formula  symmetry  case  functional  result
CaLaNi₈C₂  P6/mmm, hexagonal  -  DFT-r2SCAN  reflectance (450 nm) 53 %; reflectance (550 nm) 57 %; reflectance (633 nm) 55 %; reflectance (650 nm) 55 %
MoMnIr₂  P4/mmm, tetragonal  -  r2SCAN + spin-orbit coupling  spin magnetisation 0.29 T
TiGa6  I4/mmm  double counting: fixed, bands: r2scan, kelvin: 600  r2SCAN+DMFT at 600 K with a fixed double counting, paramagnetic  paramagnet's gap by DMFT 0.0 eV; mass enhancement by DMFT 1.07; electronic heat capacity coefficient γ by DMFT, per formula unit 7.1 mJ/(mol K²); paramagnet's largest lasting local moment along one axis by DMFT 0.11 μB; largest instantaneous local moment along one axis by DMFT 1.61 μB
CdAlSbSe  R3m  -  r2SCAN+rVV10  mean electron effective mass 0.14 electron masses
Na₃Y(BO₃)₂  P2₁/c, monoclinic  -  r2SCAN shifted to the HSE06 gap  refractive index at long wavelengths 1.61; electronic permittivity 2.59; refractive index at 589 nm 1.62; birefringence at long wavelengths 0.029; birefringence at 589 nm 0.030; Abbe number 58
Sn₂W₃Cl₁₄  P1, triclinic  Sn-119 Moessbauer spectrometry  r2SCAN+rVV10  mean isomer shift against CaSnO3 or SnO2 3.78 mm/s
WMoTe₂S₂  P6̄m2, hexagonal  -  r2SCAN+rVV10  reflectance (450 nm) 41 %; reflectance (550 nm) 39 %; reflectance (633 nm) 42 %; reflectance (650 nm) 43 %
PtSiAs  Pbca, orthorhombic  -  DFT-r2SCAN  electrons per atom (filled shells, Pt 5d) 8.8; band centre from the valence band top (filled shells, Pt 5d) -4.47 eV; electrons per atom (filled shells, Si 3p) 2.6; band centre from the valence band top (filled shells, Si 3p) -4.10 eV; electrons per atom (filled shells, As 4s) 1.7; band centre from the valence band top (filled shells, As 4s) -11.07 eV